Calculated properties

compound; symmetry; theory; result
Na4NiPd3O8; C2/m, monoclinic; r2SCAN+U; "T_ord (mean field) 6.5 K; asymptotic Curie temperature -8.1 K"
Cs2Pa3UO12; R-3m; r²SCAN; "T_ord (mean field) 39 K; asymptotic Curie temperature 38 K; energy width of the spin-wave spectrum 388 meV"